Computed values

When K2Be2PAs (space group P-6m2) is calculated with GGA-PBEsol, the C13 is 9.05 GPa, the C33 is 71.46 GPa, the C44 is 20.95 GPa, the Poisson's ratio (Voigt–Reuss–Hill average) is 0.196, the speed of sound (longitudinal, polycrystalline) is 5.878 km s⁻¹ and the aggregate shear-wave velocity VS is 3.613 km s⁻¹.